r2SCAN+rVV10 gives Ca3Au2Sb2 (C2/m) a first-neighbor distance r(Au–Au) of 2.75 Å, a closest Au–Sb contact distance of 2.80 Å and a closest Ca–Au contact distance of 3.06 Å.
r2SCAN with HSE06's shift gives amorphous Al63Hf16Zr16Si5 oxide (remark: a learned potential made the glass) a theoretical optical gap E_opt from Tauc extrapolation of 5.677 eV and a refractive index n at λ = 633 nm of 1.837.
r2SCAN+rVV10 predicts that Rb3BP2 (C2/c) has a convex hull distance ΔE_hull of 0.0 meV/atom, a cohesive energy of 3.19 eV/atom and a density ρ of 2.87 g/cm3.
r²SCAN predicts that Bi13O20 (I23) has a phonon free energy at 50 K of 45 meV/atom, a phonon free energy at 100 K of 41 meV/atom, a phonon free energy at 200 K of 23 meV/atom, a phonon free energy at 298 K of -3 meV/atom, a phonon free energy at 600 K of -125 meV/atom and a phonon free energy at 1000 K of -345 meV/atom.
r²SCAN gives AuSn (Pnma) a mean phonon frequency ⟨ω⟩ for Au atoms of 69 cm-1 and a mean phonon frequency ⟨ω⟩ for Sn atoms of 92 cm-1.
r²SCAN predicts that Y3Pt12Ga (P4/mmm) has a volume-specific absorption cross-section σ_abs/V of a small sphere in H₂O (400–700 nm) of 9.1 μm²/μm³ and a volume-specific absorption cross-section σ_abs/V of a small sphere in H₂O (700–1350 nm) of 5.3 μm²/μm³.
r2SCAN+U shifted to the HSE06 gap predicts that ZnNiFe4O8 (R3m) has an α_dir(589 nm) of 0.00 per μm and an ideal PCE at 0.5 μm absorber thickness (direct transitions only) of 4.2 %.
r2SCAN+rVV10 predicts that C18H20CuN4O6 (P-1) has an elastic constant C45 of 1.5 GPa, an elastic constant C46 of -4.6 GPa and an elastic constant C56 of -3.4 GPa.
r²SCAN predicts that ScAgZn4 (F-43m) has an ω_p of 4.93 eV, a square root of the mean-square Fermi velocity of 5.37 ×10⁵ m/s and a ρ_0 × λ of 11.5 ×10⁻¹⁶ Ω m².
r2SCAN+rVV10 gives rhombohedral Al4C3(0001) with an orthorhombic SrGd2O4(100) overlayer an ideal work of separation of 1.01 J/m², a minimum interfacial distance of 1.85 Å and an interface dipole of -1.38 eV.
r2SCAN+rVV10 with HSE06 band edges gives P63mc AlN(11-20) on Fd-3m C(110) a valence band lineup (AlN measured from C) of -2.17 eV and a conduction band lineup (AlN measured from C) of -1.83 eV.
r²SCAN predicts that NbCoRu2 (P4/mmm) has an imaginary dielectric function ε_2 (interband only) at 0.5 eV of 116, an imaginary dielectric function ε_2 (interband only) at 0.75 eV of 65, an imaginary dielectric function ε_2 (interband only) at 1 eV of 51, an imaginary dielectric function ε_2 (interband only) at 1.25 eV of 44, an imaginary dielectric function ε_2 (interband only) at 1.5 eV of 38 and an imaginary dielectric function ε_2 (interband only) at 2 eV of 39.
r²SCAN gives Tl3Cr2Cl7 (I4/mmm) a T_C of 388 K, a mean-field estimate of the ordering temperature of 703 K, a Θ_CW of 703 K and a magnon bandwidth W of 177 meV.
HSE06 with r2SCAN's spin-orbit shift gives WSTe on MoSSe a theoretical band gap of MoSSe of 1.938 eV and a theoretical band gap of WSTe of 1.649 eV.
r²SCAN gives the (310) facet of LiTl5O8 (F-43m) a surface energy per unit area of 0.67 J/m².
PBEsol+DMFT predicts that BaRhO6I (P312) has a maximum PM-phase persistent d-shell moment of 0.036 μ_B and a maximum short-time (τ = 0) d-shell moment of 1.048 μ_B.
r2SCAN+rVV10 gives a-As-Sb-S-Se (26 at.% Sb, 25 at.% S and 18 at.% Se, balance As) (remark: a learned potential made the glass; this method failed its lab check; its conductivities tend to be low) an Allen-Feldman thermal conductivity at 600 K of 0.160 W/(m·K).
When FePO4 (phase not stated) is measured, the density is 3.04 g/cm³. r2SCAN+U predicts that FePO4 (C2221) has a convex hull distance ΔE_hull of 27 meV/atom and a density ρ of 2.70 g/cm3.
r²SCAN gives Zr2Ir5Ga (Pbam) a theoretical band gap with SOC of 0.00 eV.
r²SCAN predicts that Zr (zirconium) (R-3m) has a volume-specific absorption cross-section σ_abs/V of a small sphere in H₂O (400–700 nm) of 13 μm²/μm³ and a volume-specific absorption cross-section σ_abs/V of a small sphere in H₂O (700–1350 nm) of 4.2 μm²/μm³.
r²SCAN gives Ba3Mg4Sn4 (Immm) a 5p-projected electron count per Ba site in the occupied bands of 6.0, an occupied Ba 5p band center relative to the Fermi level of -13.96 eV, a 5s-projected electron count per Sn site in the occupied bands of 1.7, an occupied Sn 5s band center relative to the Fermi level of -7.35 eV, a 5p-projected electron count per Sn site in the occupied bands of 4.2 and an occupied Sn 5p band center relative to the Fermi level of -1.94 eV.
vdW-DF3-opt2 predicts that TcTe2 (technetium ditelluride) (C2/m) has a total magnetic moment per atom of 0.00 μ_B/atom.
r2SCAN with HSE06 band edges predicts that interstitial Si in Ca2SiS4 (Pnma) (in the growth that favours it most) has a formation energy at the VBM for charge state -2 of 9.66 eV.
rSCAN predicts that Y2NiAl4Ge2 (I4/mmm) (remark: doubtful) has a mean density of states in a window of roughly ±0.2 eV centred on E_F of 0.336 states/eV per atom.